ScTeO3F in Pnna, Sc_Te / r²SCAN with HSE06 band edges / transition level above valence band (0/-1) 1.60 eV / transition level below conduction band (0/-1) 2.99 eV
Ca2Bi2Se5 in P-3m1, Ca on Bi's site / HSE / transition level above valence band (0/-1) 0.01 eV / transition level below conduction band (0/-1) 1.43 eV
ordered In0.75Al0.25Sb in P-43m, H_i / r²SCAN+rVV10 with HSE06 band edges / transition level above valence band (+1/-1) 0.41 eV / transition level below conduction band (+1/-1) 0.43 eV
Al2Mg2S5 in P-3m1, S_i / r²SCAN+rVV10 with HSE06 band edges (remark: further charges may be stable) / transition level above valence band (0/-2) 1.70 eV / transition level below conduction band (0/-2) 1.24 eV
ZnSiSb2 in I-42d, Sb_i / r²SCAN+rVV10 with HSE06 band edges / transition level above valence band (+1/0) 0.28 eV / transition level below conduction band (+1/0) 0.90 eV / transition level above valence band (0/-1) 0.54 eV / transition level below conduction band (0/-1) 0.64 eV
bixbyite indium oxide in Ia-3, Sn_In–Mo_In pair / r²SCAN (remark: at or just beyond a band edge in HSE06) / transition level above valence band (+2/+1) 2.10 eV
ordered Cd0.25Zn0.75O in Pmn2_1, v_Cd / r²SCAN with HSE06 band edges / transition level above valence band (-1/-2) 1.21 eV / transition level below conduction band (-1/-2) 0.77 eV
ε-bismuth oxide, Eu_Bi / r²SCAN with HSE06 band edges / transition level above valence band (0/-1) 2.29 eV / transition level below conduction band (0/-1) 0.98 eV
SnAg2TeSe2 in Cmc2_1, Sb_Sn / DD-RSH-CAM / transition level above valence band (+1/0) 0.57 eV / transition level below conduction band (+1/0) 0.42 eV / transition level above valence band (0/-1) 0.61 eV / transition level below conduction band (0/-1) 0.38 eV
MoErO4F in P2_1/c, Mo_Er / r²SCAN with HSE06 band edges (remark: further charges may be stable; 4f levels left out) / transition level above valence band (+3/+2) 1.54 eV / transition level below conduction band (+3/+2) 3.70 eV / transition level above valence band (+2/+1) 2.49 eV / transition level below conduction band (+2/+1) 2.75 eV / transition level above valence band (+1/0) 3.02 eV / transition level below conduction band (+1/0) 2.22 eV
Au2ZnF8 in P2_1/c, S_F, Wyckoff 4e, x = 0.44, y = 0.7, z = 0.28 / HSE / transition level above valence band (+1/0) 1.65 eV / transition level below conduction band (+1/0) 2.27 eV / transition level above valence band (0/-1) 3.32 eV / transition level below conduction band (0/-1) 0.60 eV
CuY3O6 in P-1, O_i / HSE (remark: further charges may be stable) / transition level above valence band (0/-2) 2.02 eV / transition level below conduction band (0/-2) 0.24 eV
MgCu2SiS4 in I-42m, Li_Mg / r²SCAN with HSE06 band edges / transition level above valence band (0/-1) 0.22 eV / transition level below conduction band (0/-1) 2.75 eV
zircon (ZrSiO4), N_O–Al_Si pair / PBE0 / transition level above valence band (-1/-2) 3.51 eV
silver indium tungstate in P2/c, In_W / HSE (remark: further charges may be stable) / transition level above valence band (-1/-2) 1.02 eV / transition level below conduction band (-1/-2) 2.50 eV / transition level above valence band (-2/-3) 2.66 eV / transition level below conduction band (-2/-3) 0.86 eV
C10H18N2O8Zn in P2_1/c, v_H, Wyckoff 4e, x = 0.16, y = 0.24, z = 0.94 / r²SCAN+rVV10 with HSE06 band edges / transition level above valence band (+1/0) 0.59 eV / transition level below conduction band (+1/0) 4.01 eV / transition level above valence band (0/-1) 3.14 eV / transition level below conduction band (0/-1) 1.46 eV
ZnC2O4 in P21/c, C vacancy / r²SCAN with HSE06 band edges / transition level above valence band (+1/0) 1.26 eV / transition level below conduction band (+1/0) 3.92 eV / transition level above valence band (0/-1) 2.81 eV / transition level below conduction band (0/-1) 2.37 eV / transition level above valence band (-1/-2) 3.13 eV / transition level below conduction band (-1/-2) 2.05 eV
CuSrSbOSe2 in P2_1/m, N_Se, Wyckoff 2e, x = 0.58, y = 0.25, z = 0.71 / r²SCAN with HSE06 band edges / transition level above valence band (0/-1) 0.06 eV / transition level below conduction band (0/-1) 1.81 eV
alpha-alumina, W_Al / DD-RSH-CAM / transition level above valence band (+3/+2) 3.13 eV / transition level below conduction band (+3/+2) 6.93 eV / transition level above valence band (+2/+1) 3.98 eV / transition level below conduction band (+2/+1) 6.07 eV / transition level above valence band (+1/0) 5.21 eV / transition level below conduction band (+1/0) 4.84 eV
In2AgAsS2 in I-4m2, Mg_In / r²SCAN+rVV10 with HSE06 band edges / transition level above valence band (0/-1) 0.06 eV / transition level below conduction band (0/-1) 0.74 eV
ordered Hf0.5Zr0.5O2 in P2_1, F_O, crystallographic site 2a located at 0.43, 0.14, 0.37 / r²SCAN with HSE06 band edges / transition level above valence band (+1/0) 4.94 eV / transition level below conduction band (+1/0) 0.77 eV
Al2Mo3O12 in Pbcn, interstitial Al / HSE / transition level above valence band (+3/+2) 1.96 eV / transition level below conduction band (+3/+2) 3.33 eV
NdB3O6 in C2/c, Mg on Nd's site / DD-RSH-CAM (remark: further charges may be stable; 4f levels left out) / transition level above valence band (0/-1) 2.48 eV / transition level below conduction band (0/-1) 7.10 eV
lanthanum diarsenide in P2_1/c, O_As, Wyckoff 4e, x = 0.46, y = 0.15, z = 0.67 / DD-RSH-CAM / transition level above valence band (0/-1) 0.01 eV / transition level below conduction band (0/-1) 0.24 eV
rock-salt aluminum nitride, H_i / HSE / transition level above valence band (+1/-1) 4.08 eV / transition level below conduction band (+1/-1) 1.97 eV
cubic Sc2O3 in Ia-3, interstitial Fe / DD-RSH-CAM (remark: further charges may be stable) / transition level above valence band (+3/+2) 2.58 eV / transition level below conduction band (+3/+2) 4.70 eV
Hf2TiS6 in C2/m, N on S's site, site 4i at 0.03 0 0.29 / r²SCAN+rVV10 with HSE06 band edges / transition level above valence band (0/-1) 0.01 eV / transition level below conduction band (0/-1) 1.30 eV
thorium nitride bromide in P4/nmm, Se_Br / HSE (remark: further charges may be stable) / transition level above valence band (0/-1) 0.70 eV / transition level below conduction band (0/-1) 2.92 eV
double perovskite Ca2NaIO6, Na_Ca / HSE (remark: further charges may be stable) / transition level above valence band (0/-1) 0.82 eV / transition level below conduction band (0/-1) 4.07 eV
beryllium oxide in P4_2/mnm, Cu_Be / HSE (remark: further charges may be stable) / transition level above valence band (+1/0) 0.96 eV / transition level below conduction band (+1/0) 8.18 eV / transition level above valence band (0/-1) 4.14 eV / transition level below conduction band (0/-1) 5.00 eV / transition level above valence band (-1/-3) 8.45 eV / transition level below conduction band (-1/-3) 0.69 eV
beta-germanium nitride in P6_3/m, H_i / HSE / transition level above valence band (+1/-1) 3.31 eV / transition level below conduction band (+1/-1) 0.39 eV
β-gallium oxide in C2/m, Li_Ga–Hf_Ga pair / PBE0 / transition level above valence band (+2/+1) 1.05 eV / transition level above valence band (+1/0) 1.24 eV / transition level above valence band (0/-1) 1.54 eV